Mg3Sb2As4 (Cm, monoclinic) was studied in r2SCAN+rVV10, where its mass density equals 4.91 g/cm^3, its ΔE vs. competing phases equals 34 meV/atom, its cohesive energy Ec equals 3.00 eV per atom and its Fermi-level density of states equals 0.04 per eV per atom. Within r2SCAN, NiZr12Sn3O32 (nickel zirconium tin oxide) (I-42m, tetragonal) (no spin) is found to have a mass density of 6.25 g/cm^3 and a cohesive energy Ec of 6.73 eV per atom. TaMoN2 (tantalum molybdenum nitride) (Pmm2, orthorhombic) was studied in r2SCAN, where its mass density equals 12.08 g/cm^3, its mean NN distance equals 2.196 angstrom, its lattice parameter a equals 2.866 angstrom, its b-axis lattice constant equals 2.907 angstrom, its lattice constant c equals 5.032 angstrom and its mean Ta-site bond distance (CN = 6) equals 2.198 angstrom. Within r2SCAN, ordered Hf14.5Ti0.5O16N9 (Cm, monoclinic) is found to have a mass density of 8.97 g/cm^3 and a ΔE vs. competing phases of 33 meV/atom. Within r2SCAN, TiTaB4 (titanium tantalum boride) (P6/mmm, hexagonal) is found to have a mass density of 8.56 g/cm^3, a ΔE vs. competing phases of 11 meV/atom, a cohesive energy Ec of 7.14 eV per atom and a Fermi-level density of states of 0.22 per eV per atom. Within r2SCAN+rVV10, amorphous Sb0.09Te0.54Se0.37 (remark: a learned potential made the glass) is found to have a ρ of 5.37 g/cm^3. CdGaAsSe (R3m) was studied in r2SCAN, where its mass density equals 5.471 g/cm^3, its mean NN distance equals 2.503 angstrom, its lattice parameter a equals 4.117 angstrom, its lattice constant c equals 20.85 angstrom and its mean Ga-site bond distance (CN = 4) equals 2.481 angstrom. FeCN2 (R-3m) was studied in r2SCAN, where its mass density equals 3.886 g/cm^3, its mean NN distance equals 1.460 angstrom, its lattice parameter a equals 3.145 angstrom, its lattice constant c equals 14.35 angstrom and its mean Fe-site bond distance (CN = 6) equals 2.157 angstrom. Within r2SCAN, Y4GaS3 (yttrium gallium sulfide) (Pm-3m, cubic) is found to have a mass density of 4.86 g/cm^3, a ΔE vs. competing phases of 8 meV/atom and a Fermi-level density of states of 0.26 per eV per atom. amorphous Si62Y38 oxynitride with 7% N was studied in a learned potential, where its ρ equals 3.519 g/cm^3, its atomic number density ρ0 equals 73.791 atoms/nm³ and its average cation coordination equals 4.975. Within r2SCAN, TaPdGe2 (tantalum palladium germanide) (P4/nmm, tetragonal) is found to have a mass density of 11.21 g/cm^3, a mean NN distance of 2.634 angstrom, a lattice parameter a of 3.761 angstrom, a lattice constant c of 9.065 angstrom and a mean Pd-site bond distance (CN = 8) of 2.611 angstrom. amorphous SiAlOxNy (Si:Al = 60:40, O:N = 89:11) was studied in r2SCAN+rVV10 (remark: a learned potential made the glass), where its ρ equals 2.59 g/cm^3.